Computed values

AgMnNaTe3 (P21/m, monoclinic) by r²SCAN+rVV10 → E_f -0.46 eV/atom
O12S3Sn2 (P-1, triclinic), C_{O}, Wyckoff 2i, x = 0.31, y = 0.77, z = 0.03, growth conditions giving the defect its lowest formation energy by r²SCAN+rVV10 with HSE06 band edges (remark: further charges may be stable) → defect formation energy with EF halfway between the VBM and CBM 4.59 eV
SrCaAl2Si2N6 (P1) by DFT-r2SCAN → average ħω_LO 72 meV
C18H14O4 (P-1, triclinic) by r²SCAN+rVV10 → energy above the convex hull 213 meV atom⁻¹, atomisation energy per atom 5.28 eV/atom, crystallographic density Dx 1.51 g/cm^3
Cl6CuMnTl (C2, monoclinic) by r²SCAN+U+rVV10 → Cu magnetic moment 0.59 Bohr magnetons, Mn magnetic moment 3.80 Bohr magnetons
TeZn, diffusion of interstitial vanadium, neutral, unpaired electrons: 3 by DFT-r2SCAN (remark: The search reached its limit of time before it had tried every likely hop, so a lower path is likelier than usual; In r2SCAN, at the highest saddle, a mostly filled level lies 0.31 eV above the host's conduction edge, so with that method's gap the defect may not hold this charge there; If the spin changes on the way, to 5 unpaired electrons, the barrier in r2SCAN could be as low as 0.73 eV; If the spin changes on the way, to 5 unpaired electrons, the barrier in HSE06 could be as low as 0.82 eV) → migration barrier for 3D diffusion 0.88 eV
B3Ca4HoO10 (Cm, monoclinic) by DFT-r2SCAN → hole mass along the b-axis 2.7 m₀, hole effective mass mh* at 15° to the [101] axis 3.2 m₀, hole effective mass mh* at 28° to the [10−1] axis 26 m₀
Ca6Cu2N (P21/c, monoclinic) by DFT-r2SCAN → electric field gradient Vzz at Cu 2.46 ×10²¹ V/m², quadrupole asymmetry parameter for copper 0.11, absolute value of eQV_zz/h at the copper nucleus 13.1 MHz, highest nuclear quadrupole resonance frequency of copper 6.56 MHz, electric field gradient Vzz at N 0.50 ×10²¹ V/m², quadrupole asymmetry parameter for nitrogen 0.81
C2CaO6Sn (P21, monoclinic) by DFT-r2SCAN → volume 12.6 Å³/atom
vertical In2Se3-tet/SiH heterostructure of monolayers by r²SCAN+rVV10 with HSE06 band edges → conduction band offset of the top layer with respect to the bottom layer -1.357 eV
Nb3Mo4 (R-3m) by mBEEF (remark: doubtful: it includes the strain energy of another functional's geometry) → E_f -0.13 eV/atom
GaSc3Te2 (C2/m, monoclinic) by DFT-r2SCAN → Sc 3d partial density of states at the Fermi level per eV per Sc atom 0.27, Ga 4s partial density of states at the Fermi level per eV per Ga atom 0.001, Ga 4p partial density of states at the Fermi level per eV per Ga atom 0.26, Te 5s partial density of states at the Fermi level per eV per Te atom 0.001, Te 5p partial density of states at the Fermi level per eV per Te atom 0.060
Ba2GaGePt6 (R-3m, rhombohedral) by DFT-r2SCAN → imaginary dielectric function ε2 (interband only) at 0.5 eV 48, imaginary dielectric function ε2 (interband only) at 0.75 eV 37, imaginary dielectric function ε2 (interband only) at 1 eV 21, imaginary dielectric function ε2 (interband only) at 1.25 eV 17, imaginary dielectric function ε2 (interband only) at 1.5 eV 19, imaginary dielectric function ε2 (interband only) at 2 eV 17
F6H8N2Re (P-3m1, trigonal) by r²SCAN+rVV10 shifted to the HSE06 gap → refractive index in the long-wavelength limit 1.54, high-frequency dielectric constant 2.38, refractive index at a wavelength of 589 nm 1.55, optical anisotropy Δn in the long-wavelength limit 0.007, birefringence value (Δn) at λ = 589 nm 0.007, Abbe number 72
TlFe(AsO4)2 (I-4m2) by r²SCAN+U → density-of-states mass of conduction electrons 1.9 m₀, 300 K effective density of conduction-band states NC 6.8e+19 cm⁻³, energy offset of the next same-spin conduction band 0.00 eV, hole effective mass mh* 2.1 m₀, density-of-states mass md* for holes 4.0 m₀, effective valence band density of states (300 K) 2e+20 cm⁻³
LaRh2Sn4 (Pnma) by DFT-r2SCAN → volume 21.8 Å³/atom
Cu3LaY (Cmcm, orthorhombic) by DFT-r2SCAN → crystallographic density Dx 6.65 g/cm^3, E_hull (compound itself excluded from the hull) 26 meV atom⁻¹, atomisation energy per atom 4.13 eV/atom, DOS at the Fermi level 0.70 per eV per atom
Pt2S3Se (C2/m, monoclinic), p-type carriers by r²SCAN + spin-orbit coupling (remark: The undoped crystal's own electrons and holes change the coefficient by 10 μV/K or more up to 10¹⁹ per cm³ at 900 K, and the second set's often at heavier doping and lower temperature too. Those values, of which some even have their sign reversed, hang on the gap, and on giving electrons and holes the same relaxation time. r2SCAN usually makes a gap too narrow. HSE06 gives these bands a gap of 1.45 eV) → S at carrier concentration 1e+18 cm⁻³ and T = 600 K 744 μV K⁻¹, S at carrier concentration 1e+19 cm⁻³ and T = 600 K 550 μV K⁻¹, S at carrier concentration 1e+20 cm⁻³ and T = 600 K 352 μV K⁻¹, S at carrier concentration 1e+21 cm⁻³ and T = 600 K 158 μV K⁻¹
BeP2Rb4 (R-3m, rhombohedral) by DFT-PBEsol (remark: without LO-TO splitting) → highest optical phonon frequency at Γ 849 cm⁻¹
Al3Ge2Hf3Ni (P-62m, hexagonal) by DFT-r2SCAN → electric field gradient Vzz at Ge -5.08 ×10²¹ V/m², quadrupole asymmetry parameter for germanium 0.00, absolute value of eQV_zz/h at the germanium nucleus 24.1 MHz, highest nuclear quadrupole resonance frequency of germanium 4.01 MHz
BaO6PdSe (P312, trigonal) by DFT-r2SCAN → energy above the convex hull 113 meV atom⁻¹, atomisation energy per atom 4.14 eV/atom, crystallographic density Dx 5.41 g/cm^3
C8Nb3Si5 (P3m1, trigonal), Sb_{Si} (site 5 of 5), 20% Sb substitution by DFT-PBEsol → DOS within ~0.4 eV of EF 0.275 states/eV per atom
Ag2F6Hf (P-62m, hexagonal) by DFT-r2SCAN → maximum longitudinal piezoelectric stress coefficient 0.31 C/m², largest longitudinal piezoelectric charge coefficient 9.6 pC/N, maximum shear piezoelectric coefficient d 19.3 pC/N, magnitude of the piezoelectric charge constant under hydrostatic pressure 0.0 pC/N, longitudinal g_max 135 mV m/N, highest thickness coupling coefficient k_t² 1.2 %
Al2GeTe (I-42d), (110) surface by the study of adsorption in HSE06 (starting from r²SCAN's structures) → adsorption energy E_ads of H at the HSE06 level -0.08 eV
CuIrScSi2 (I-4m2, tetragonal) by DFT-r2SCAN → volume 15.1 Å³/atom
Cd4S2SeTe (Cm, monoclinic) by DFT-r2SCAN → transverse acoustic velocity vT in polycrystalline form 1.697 km/s, θD^el 186.3 K
Ge4Pd6Y (P-6m2, hexagonal) by DFT-r2SCAN → average volume of yttrium atoms by Bader partitioning 15.4 Å³, average volume of palladium atoms by Bader partitioning 17.4 Å³, average volume of germanium atoms by Bader partitioning 15.0 Å³
monolayer PtSe2 on Al(111) by r²SCAN+rVV10 → Wad (unrelaxed) 0.676 J m-2, interlayer distance 2.58 Å, WF of the contact 4.08 eV
PtSi3Y2 (P6/mmm, hexagonal) by DFT-r2SCAN → unscreened intraband plasma energy 3.37 eV, minimum Drude plasma frequency over polarization directions 3.24 eV, position of the lowest plasmon resonance 15.54 eV, total solar absorptance of an opaque surface 51 %, visible light transmittance of a 10 nm film 22 %, spectral extent of optical hyperbolicity 0.00 eV
Bi2Cl7Se2 (P4/n, tetragonal) by r²SCAN+rVV10 → modulus of hydrostatic compression 24.7 GPa
amorphous Si0.81B0.19O0.672N0.822 by DFT-r2SCAN (remark: a learned potential made the glass) → ε(0) 6.187
Ge3O12Sb4 (I-43d, cubic) by DFT-r2SCAN → splitting of the top two valence bands 0.00 eV